Calculated properties

[PET-OMat-S (machine-learned potential)] In3Al2Sb5 (space group R3m, #160): unit cell volume (hexagonal axes) = 1017 Å³, number of formula units Z = 3, volume per atom = 33.89 Å³
[r2SCAN meta-GGA] InAlN2 (space group Pna21, #33): cell volume V = 203.4 Å³, number of formula units Z = 4
[r2SCAN meta-GGA] CrGe2S3 (space group Immm, #71): unit cell volume = 221.2 Å³, number of atoms in the cell = 12
[r2SCAN meta-GGA] lead carbonate (PbCO3) (space group R3m, #160): unit-cell volume (hexagonal axes) = 197.4 Å³, number of atoms in the cell = 15
[SevenNet-l3i5 (machine-learned potential)] SnGe2S3 (space group I4/mmm, #139): unit cell volume = 267.2 Å³, number of atoms in the cell = 12, volume per atom = 22.26 Å³
[DFT (PBE)] Sn3HfO8 (space group Cmmm, #65): conventional cell volume = 303.8 Å³, number of formula units Z = 2
[DFT-LDA] Cd4S3Se (space group Amm2, #38): unit-cell volume = 402.4 Å³, number of formula units Z = 2, volume per atom = 25.15 Å³
[DFT (PBEsol)] LiLuNiPb (space group F-43m): cell volume = 270.5 Å³, number of formula units Z = 4